Computed values

V5Mo intermetallic (C2/m, No. 12)
functional: DFT-HSE06
remark: doubtful: it relaxed to a cell whose proportions differ from the given one's by over 8%
unit cell volume (Z = 2): 161.4 Å³

Ta2Nb5 intermetallic (C2/m, No. 12)
functional: DFT-PBEsol
unit cell volume: 245.3 Å³
number of atoms in the cell: 14

CaZnTi2O6 (calcium zinc titanium oxide) (C2/c, No. 15)
functional: DFT-r2SCAN
cell volume V: 546.4 Å³
number of formula units Z: 4

CaFeNiSi2 (calcium iron nickel silicide) (I-4m2, No. 119)
functional: DFT-r2SCAN
volume of the unit cell (Z = 2): 149.7 Å³
volume per atom: 14.97 Å³

LaYRuPd intermetallic (F-43m, No. 216)
functional: OFR2
unit-cell volume: 342.0 Å³
number of formula units Z: 4

Mn2RuGa intermetallic (P4/mmm, No. 123)
functional: MS2
remark: not the ground state
cell volume: 50.48 Å³
number of formula units Z: 1

ScHf3N2 (scandium hafnium nitride) (P-3m1, No. 164)
functional: DFT-r2SCAN
conventional cell volume (12 atoms): 187.3 Å³

C6H3I2NSe3 (P-1, No. 2)
functional: HSE06+D3
unit cell volume (Z = 2): 582.3 Å³

ScCdCsSe2S (Cmcm, No. 63)
functional: r2SCAN+rVV10
unit-cell volume (Z = 4): 670.6 Å³
volume per atom: 27.94 Å³

Cd2SnSe2S2 (Fmm2)
functional: PET-OMAD-S (machine-learned potential)
unit-cell volume (Z = 4): 761.3 Å³

Ti2Zn5Si (titanium zinc silicide) (Pbam, No. 55)
functional: DFT-PBEsol
unit-cell volume: 224.3 Å³
number of formula units Z: 2

CsErO2 (cesium erbium oxide) (P63/mmc, No. 194)
functional: r2SCAN+rVV10
conventional cell volume: 141.9 Å³
number of formula units Z: 2

Cd3Zn2TeSe4 (Imm2)
functional: r2SCAN+rVV10
unit cell volume: 536.8 Å³
number of formula units Z: 2

SbSe2Br7 (P21/m, No. 11)
functional: r2SCAN+D4
cell volume V (20 atoms): 639.4 Å³
volume per atom: 31.97 Å³

TaSi5C6 (R3)
functional: DFT-PBE
unit cell volume (hexagonal axes, Z = 3): 398.5 Å³

MgSc2O4 (magnesium scandium oxide) (Fd-3m, No. 227)
functional: DFT-r2SCAN
conventional cell volume: 669.0 Å³
number of atoms in the cell: 56
volume per atom: 11.95 Å³

GaRuO3 (gallium ruthenium oxide) (P2/c, No. 13)
functional: DFT-r2SCAN
cell volume V (Z = 8): 402.4 Å³

NbTiSiGe (Pmm2, No. 25)
functional: DFT-HSE06
remark: doubtful
unit-cell volume: 62.62 Å³
number of formula units Z: 1
volume per atom: 15.66 Å³

CuKRb2Cs2Sb2 (R-3m, No. 166)
functional: MACE-MPA-0 (machine-learned potential)
unit cell volume (hexagonal axes, Z = 3): 999.1 Å³

Sr3Zn2In intermetallic (Cmmm, No. 65)
functional: DFT-r2SCAN
unit cell volume (Z = 2): 370.1 Å³

Mn2VSi (manganese vanadium silicide) (F-43m, No. 216)
functional: SevenNet-0 (machine-learned potential)
cell volume (16 atoms): 183.6 Å³

YInN2 (P4/mmm)
functional: DFT (LDA)
unit cell volume: 53.08 Å³
number of formula units Z: 1

Zr2FeIn intermetallic (P4/mmm, No. 123)
functional: DFT-r2SCAN
remark: doubtful: it relaxed to a cell whose proportions differ from the given one's by over 8%
volume of the unit cell (4 atoms): 78.18 Å³
volume per atom: 19.54 Å³

GdCoIn5 intermetallic (P4/mmm, No. 123)
functional: DFT-r2SCAN
unit-cell volume: 155.3 Å³
number of atoms in the cell: 7
volume per atom: 22.19 Å³

YNiSn3 intermetallic (I4mm, No. 107)
functional: DFT-r2SCAN
unit cell volume (Z = 2): 233.4 Å³

Sb3O13P3 (P21/m, No. 11)
functional: DFT-r2SCAN
unit cell volume: 593.2 Å³
number of atoms in the cell: 38
volume per atom: 15.61 Å³

ReMoS2Te2 (Cm, No. 8)
functional: PBE+D3(BJ)
unit cell volume (12 atoms): 239.5 Å³
volume per atom: 19.96 Å³

TiPtCuAl3 intermetallic (Amm2, No. 38)
functional: EAM (force field)
remark: doubtful: it relaxed to a cell whose proportions differ from the given one's by over 8%
cell volume: 183.7 Å³
number of atoms in the cell: 12

La2HgGe2 (P4/mbm)
functional: DFT-r2SCAN
conventional cell volume: 263.7 Å³
number of atoms in the cell: 10
volume per atom: 26.37 Å³

Mo3IrRuAl3 (P3m1)
functional: PET-OMAD-S (machine-learned potential)
cell volume V (8 atoms): 122.8 Å³

Mo2InC (P-6m2)
functional: DFT-r2SCAN
conventional cell volume: 57.54 Å³
number of formula units Z: 1

Pb2TiO6 (lead titanium oxide) (P63/mmc, No. 194)
functional: r2SCAN+rVV10
conventional cell volume: 244.3 Å³
number of formula units Z: 2